Simulation summary

Formula, Space group, System, Theory, Remark, Result
Co3FeY2Si4, P-4m2, -, DFT-r2SCAN, -, reflectance trough wavelength 480 nm; reflectance at the local minimum of the reflection spectrum 38 %
ZrI2, Pmn2_1, mobile holes (h⁺), HSE06 with spin–orbit coupling, -, maximum PF/τ at 300 K 8.8 ×10¹⁰ W/(m K² s); maximum PF/τ at 600 K 25 ×10¹⁰ W/(m K² s); maximum PF/τ at 900 K 39 ×10¹⁰ W/(m K² s)
Bi2SrO4, C2/m, "Sr-site La, growth conditions giving the lowest defect formation energy", r2SCAN+rVV10 with HSE06 band edges, further charges may be stable, midgap formation energy -0.47 eV
V2NbTlO8, Pnma, -, r2SCAN shifted to the HSE06 gap, -, photon energy at which the direct absorption coefficient reaches 1 μm⁻¹ 3.73 eV; computed excess of the optical onset over the energy gap 0.10 eV; photon energy at which the direct absorption coefficient reaches 10 μm⁻¹ 3.98 eV; 589 nm absorption coefficient due to k-conserving transitions 0.00 per μm; photovoltaic efficiency limit of a 0.5 μm film from direct optical transitions 0.5 %
ZrNi4Sn, F-43m, -, DFT-HSE06, -, computed band gap Eg 0.00 eV
double perovskite Ca3WO6 (10-1) contacted by hexagonal Hf (10-11), -, -, r2SCAN+rVV10 with HSE06 band edges, this method failed a lab check: a barrier's change between two metals on one substrate, electron Schottky barrier 0.16 eV; hole Schottky barrier 4.46 eV
Ag3AsS3, R3c, -, r2SCAN with spin–orbit coupling, -, intrinsic σ/τ at 900 K 0.0021 ×10¹⁸ per Ω m s
zinc-blende GaAs, -, Se–As defect pair (Se(As)–As(Ga)), DFT-HSE06, at or just beyond a band edge in HSE06, charge-state transition level (+/-) referenced to the VBM 1.41 eV; charge-state transition level (+/-) under the CBM -0.06 eV
PtY2GeSi, C2/m, -, DFT-r2SCAN, -, average volume per atom 20.4 A^3/atom
RbSb4F13, I4/m, mobile holes (h⁺), HSE06 with spin–orbit coupling, "The holes are so heavy that they may hop rather than move in bands, which the calculation assumes", 300 K Seebeck coefficient when doped to 1e+18 carriers per cubic centimeter 733 μV K⁻¹; 300 K Seebeck coefficient when doped to 1e+19 carriers per cubic centimeter 535 μV K⁻¹; 300 K Seebeck coefficient when doped to 1e+20 carriers per cubic centimeter 337 μV K⁻¹; 300 K Seebeck coefficient when doped to 1e+21 carriers per cubic centimeter 145 μV K⁻¹
Sr2IrO4, I41/acd, -, DFT-r2SCAN, -, L* value 55; CIELAB a* -3; color parameter b* -3; C*ab 4
Ni2Sc5Ge, I4/mcm, -, DFT-r2SCAN, -, electron population outside the atomic regions per formula unit 0.18
ZnAg8Au2, -, "(001) slab, film thickness ~12 Å, plane indexed on the ordered lattice", DFT-PBEsol, -, lattice parameter a 4.025 angstrom; lattice parameter b 14.60 angstrom; mean nearest-neighbor separation 2.769 angstrom; thickness t measured between outermost atomic centres 11.34 angstrom
Al3In4P6As, Cm, -, DFT-PBEsol, -, lowest Γ-point phonon frequency excluding acoustic modes (imaginary reported as negative) 55.91 1/cm; direction-averaged optical dielectric constant 10.02; long-wavelength index of refraction (isotropic average) 3.165
Mg8PtSi2, C2/m, -, DFT-r2SCAN, -, average volume per atom 19.3 A^3/atom
NbMnBa2O6, Pnma, -, r2SCAN+U, -, electron band mass 0.96 m_0